## PtAgCu₃ (Cm)
PBE results
volume of the conventional unit cell: 139.5 Å³
number of atoms in the cell: 10

## SrAuIn2Ge (I4mm)
HSE03 results
volume of the conventional unit cell (Z = 2): 248.7 Å³
volume per atom: 24.87 Å³

## Al₂SiTe (P4̄m2)
r2SCAN+rVV10 results
volume of the conventional unit cell: 104.8 Å³
number of formula units Z: 1
volume per atom: 26.19 Å³

## CdSnF₆ (Fm3̄m)
PBEsol results
volume of the conventional unit cell: 589.2 Å³
number of atoms in the cell: 32

## SnGe₅Se₂Te₄ (Cm)
PET-OMat-S (machine-learned potential) results
volume of the conventional unit cell: 666.4 Å³
number of formula units Z: 2

## Ag₂CdGeS₂TeSe (P1)
r2SCAN results
volume of the conventional unit cell: 206.2 Å³
number of atoms in the cell: 8

## TlYS2 (R-3m)
PBEsol results
volume of the conventional unit cell (hexagonal axes): 300.5 Å³
number of formula units Z: 3

## AlMo3 (P4/mmm)
PET-MAD-S 1.6 (machine-learned potential) results
volume of the conventional unit cell (4 atoms): 61.08 Å³

## FeMnPdNi (Pmmm)
PBE results
volume of the conventional unit cell: 52.55 Å³
number of formula units Z: 1

## BaIrGa6 (P4/mmm)
r2SCAN results
volume of the conventional unit cell: 160.3 Å³
number of atoms in the cell: 8
volume per atom: 20.04 Å³

## Co₂AlSi (P4/mmm)
HSE12s results
volume of the conventional unit cell (4 atoms): 43.82 Å³

## Nb₄VSe₈ (P6₃/mmc)
r2SCAN results
volume of the conventional unit cell: 540.0 Å³
number of atoms in the cell: 26